Computed values

CaYNi2Al4 in Amm2 by r²SCAN → states at the Fermi level per eV per atom of its element (Ca 3d) 0.39, states at the Fermi level per eV per atom of its element (Y 4d) 0.87, states at the Fermi level per eV per atom of its element (Ni 3d) 0.32, states at the Fermi level per eV per atom of its element (Al 3p) 0.39
SeS2 in P1 by r²SCAN+rVV10 → elastic constant (C44) 5.7 GPa, elastic constant (C55) 2.7 GPa, elastic constant (C66) 5.3 GPa, elastic constant (C14) -1.0 GPa, elastic constant (C15) 0.2 GPa, elastic constant (C16) -0.1 GPa
R$\bar{3}$m Bi$_2$Te$_3$(0001) covered by Im$\bar{3}$m Na(111) by r²SCAN+rVV10 → shortest distance across 2.91 Å
strontium platinum tin germanide SrPt$_2$SnGe in P4/nmm, tetragonal by r²SCAN → states at the Fermi level per eV per atom of its element (Sr 4d) 0.39, states at the Fermi level per eV per atom of its element (Pt 5d) 0.29, states at the Fermi level per eV per atom of its element (Sn 5s) 0.043, states at the Fermi level per eV per atom of its element (Sn 5p) 0.36, states at the Fermi level per eV per atom of its element (Ge 4s) 0.045, states at the Fermi level per eV per atom of its element (Ge 4p) 0.47
Sr2SnSe5 in P21212 by r²SCAN+rVV10 → electrons per atom (filled shells, Sn 5s) 1.3, band centre from the valence band top (filled shells, Sn 5s) -7.47 eV, electrons per atom (filled shells, Sn 5p) 2.0, electrons per atom (filled shells, Se 4p) 4.8, band centre from the valence band top (filled shells, Se 4p) -1.82 eV
Sn$_5$TeSe$_5$ in C2/m, monoclinic by r²SCAN+rVV10 → unscreened plasma energy of free electrons 3.00 eV, least unscreened plasma energy over polarisations 2.33 eV, lowest plasmon 15.79 eV, sunlight absorbed by an opaque piece 49 %, daylight through a 10 nm film 14 %, width of hyperbolic range 0.00 eV
gallium aluminum oxide GaAl$_3$O$_6$ in P$\bar{1}$, triclinic, Al-site vacancy (V$_{Al}$), site 2i at 0.32 0.08 0.68, in the growth that favours it most by r²SCAN with HSE06 band edges → formation energy with Fermi level in mid gap 3.83 eV
SiBi4Te7 in P-3m1, -1.5% biaxial strain in the (0001) plane by LC-ωPBE → calculated band gap 4.6 eV
K$_2$Al$_2$O$_3$F$_2$ in C2/m, monoclinic by r²SCAN → field gradient Vzz (Al) 2.58 ×10²¹ V/m², field gradient's asymmetry (Al) 0.19, quadrupole coupling size (Al) 9.13 MHz, highest NQR line (Al) 2.72 MHz, field gradient Vzz (F) 5.17 ×10²¹ V/m², field gradient's asymmetry (F) 0.06
RbSbO2 in C2/c, at 300 K by r²SCAN → median speed (heat carriers along the worst direction) 1.1 km/s, median lifetime (heat carriers along the worst direction) 6.0 ps
LaNi2 in C2/m by r²SCAN → interband ε2 (3 eV) 15, interband ε2 (5 eV) 6.6
Ca-Ni-Sn compound CaNi$_4$Sn$_2$ in I4/mcm, tetragonal by r²SCAN+rVV10 → elongation of the equilibrium shape 1.19, flatness of the equilibrium shape 1, share of the equilibrium shape on its main form of face 33.8 %, mean surface energy of the equilibrium shape 1.53 J/m², formation energy of a 5 nm particle -0.138 eV per atom, sphericity of the equilibrium shape 0.96
LiCeEuSe3 in Cmcm by r²SCAN+rVV10 → field gradient Vzz (Li) 0.033 ×10²¹ V/m², field gradient's asymmetry (Li) 0.66, quadrupole coupling size (Li) 0.032 MHz, highest NQR line (Li) 0.017 MHz, field gradient Vzz (Eu) -8.00 ×10²¹ V/m², field gradient's asymmetry (Eu) 0.52
Hf-Zn-Al compound HfZnAl$_2$ in P4/mmm, tetragonal, (101) surface by r²SCAN → work function 4.1 eV
W5Si3 in I4/mcm by r²SCAN → percent change of axes for 1 percent of volume (a) 0.30, percent change of axes for 1 percent of volume (c) 0.40
Yb-Mg-Sn compound YbMgSn in P$\bar{6}$2m, hexagonal by r²SCAN → colour CIELAB (L*) 81, colour CIELAB (a*) 0.00, colour CIELAB (b*) -1, colour CIELAB (C*) 1